Simulation summary

YCoZn [Amm2]; r²SCAN; total magnetic moment 0.1 μB/formula unit
Al4SiO8 [C2/m]; GGA-PBEsol; total magnetic moment 0.00 μB per formula unit
double perovskite Pr₂NiMnO₆; r2SCAN+U (remark: 4f moments left out); total spin moment per formula unit 5.0 μB
Mn2RuC6As6 [P-31m]; HSE (remark: another spin order may be lower); net moment per formula unit 10.00 μB
Gd₂Ni₂O₅ [Pmc2₁]; r2SCAN+U (remark: the magnetic order is undecided); net moment 0.00 μB/formula unit
BiZnAlS4 [P4/nnc]; r2SCAN+rVV10; magnetic moment 0.00 μB/formula unit
Li₄RhH₄ [I4/m]; r²SCAN; total magnetic moment 0.00 μB/formula unit
Mn7O12 [P-1]; r2SCAN+U; total magnetic moment per formula unit 0.00 μB
Bi₂In₂Se₅ [P-3m1]; r2SCAN+rVV10; magnetic moment 0.00 μB per formula unit
cubic perovskite lanthanum ferrite; rev-vdW-DF2 (remark: another spin order may be lower); total magnetic moment per formula unit 2.64 μB
LiFeCl₄ [Cmmm]; PBE0; magnetic moment 0.00 μB per formula unit
KEuHfMoO₆ [F-43m]; GGA-PBEsol (remark: another spin order may be lower); total spin moment 6.84 μB/formula unit